Simulation summary

crystal & symmetry & functional & remark & mixing energy relative to CaF$_2$ and CaBr$_2$ in the Fm$\bar{3}$m structure [meV/atom] \\
\hline
CaBrF & F-43m & r2SCAN & doubtful: the cell and its end members may not have kept one structure & 334.6 \\